Simulation summary

DFT-PBEsol gives SnGeSi2O8 (Pmmm) a volume of the unit cell (12 atoms) of 112.6 Å³.